Simulation summary

Cu2HgSiSe2Te2 [C2] by HSE06 hybrid DFT => conventional cell volume 406.7 Å³, number of atoms in the cell 16
Ca2 Cu1 O4 Zn1 [P4/mmm] by r2SCAN meta-GGA => conventional cell volume (Z = 1) 116.9 Å³
As2 Cr2 H2 O10 Pb1 [C2/m] by DFT (PBE) => conventional cell volume (Z = 2) 401.7 Å³, volume per atom 11.82 Å³
Na1 Ni2 Sn1 Te2 [P-6m2] by r2SCAN meta-GGA => conventional cell volume 131.1 Å³, number of atoms in the cell 6, volume per atom 21.85 Å³
Cl5 Gd1 Ra1 [C2/c] by r²SCAN+rVV10 => conventional cell volume (Z = 4) 741.4 Å³, volume per atom 26.48 Å³
CaLuBe2B2 [P-6m2] by r2SCAN meta-GGA => conventional cell volume (Z = 1) 83.58 Å³
Cs2 O6 Te1 Ti1 [Fm-3m] by MACE-MPA-0 (machine-learned potential) => conventional cell volume 565.6 Å³, number of formula units Z 4
Ca1 La2 Se3 [P-3m1] by BLYP => conventional cell volume 177.8 Å³, number of formula units Z 1
F2 O2 Pb2 Sr1 [C2/m] by rVV10 => conventional cell volume 277.8 Å³, number of formula units Z 2
Cd2 Hg1 S2 Se1 [Imm2] by Stillinger-Weber (force field) => conventional cell volume (Z = 2) 310.5 Å³
C1 N3 Zr4 [R-3m] by PET-OMAD-S (machine-learned potential) => conventional cell volume (hexagonal axes, 24 atoms) 288.6 Å³
hafnium titanate (HfTiO4) [Pc] by DFT (PBE) => conventional cell volume (12 atoms) 132.0 Å³, volume per atom 11.00 Å³
Ta1 Zn2 [I4/mmm] by HSE06 hybrid DFT => conventional cell volume 92.34 Å³, number of atoms in the cell 6
Au1 Cu3 S2 [R32] by DFT-LDA => conventional cell volume (hexagonal axes, 18 atoms) 317.5 Å³
arsenic dioxide (AsO2) [C2/m] by r²SCAN+D3(BJ) => conventional cell volume (24 atoms) 297.5 Å³
Ta3Nb3Ru2 [I4mm] by PET-OMAD-S (machine-learned potential) => conventional cell volume 264.0 Å³, number of atoms in the cell 16, volume per atom 16.50 Å³
Fe1 Pt8 [I4/mmm] by r2SCAN meta-GGA => conventional cell volume 270.4 Å³, number of atoms in the cell 18
sodium aluminum molybdate (NaAlMo2O8) [C2/c] by r2SCAN meta-GGA => conventional cell volume 671.5 Å³, number of formula units Z 4
antifluorite K2Se [Fm-3m] by MACE-MPA-0 (machine-learned potential) => conventional cell volume (12 atoms) 463.7 Å³, volume per atom 38.64 Å³
SrPd2Si2 [P4/nmm] by PET-OMat-S (machine-learned potential) => conventional cell volume 188.9 Å³, number of formula units Z 2
O5 Pd2 Ti1 Tl1 [Pmma] by r2SCAN meta-GGA => conventional cell volume 229.1 Å³, number of formula units Z 2, volume per atom 12.73 Å³
ZnTcO3F3 [Pmn21] by r2SCAN meta-GGA => conventional cell volume 230.7 Å³, number of atoms in the cell 16
Co1 Zr2 [I4/mcm] by r2SCAN meta-GGA => conventional cell volume (Z = 4) 221.5 Å³
Sn2 Y1 Zn1 [P4/mmm] by HSEsol => conventional cell volume 89.51 Å³, number of formula units Z 1